{"formula": "Mn5Si3C", "sg": "P63/mcm", "case": "u: 8.5, j: 0.99, double counting: fixed, bands: r2scan, kelvin: 780", "xc": "r2SCAN+DMFT at 780 K with U = 8.5 eV, J = 0.99 eV and a fixed double counting", "magnetic ions' share of the states at the poorer edge of the gap by DMFT, taken as 0 if there is no gap or a wide band sets it [%]": 0.00}
{"formula": "Ti2NbSi", "sg": "Cmcm", "case": "j: 0.0, double counting: fixed, bands: r2scan, kelvin: 600", "xc": "r2SCAN+DMFT at 600 K with J = 0 eV and a fixed double counting", "magnetic ions' share of the states at the poorer edge of the gap by DMFT, taken as 0 if there is no gap or a wide band sets it [%]": 0.00}